formula	space group	system	theory	result
LiAgPa2O6	R3	-	r2SCAN meta-GGA	energy above hull 59 meV/atom; cohesive energy 6.46 eV/atom; density 7.97 g/cm³; formation energy with spin-orbit coupling -3.056 eV/atom
Ag₃InSn₂	P6/mmm	-	r2SCAN meta-GGA	formation energy 0.09 eV per atom
MgAlIn₂	I4̄m2	+1.5% biaxial strain in the (001) plane	LAK	density of states within about 0.2 eV of the Fermi level 0.383 states/eV per atom; mean Fermi velocity 12.83 10⁵ m/s; mean in-plane stress, positive in tension 1.025 GPa
cubic BaSnO₃	-	at 600 K	r2SCAN meta-GGA	median free path (heat carriers) 6.6 nm; median speed (heat carriers) 3.3 km/s; median lifetime (heat carriers) 2.9 ps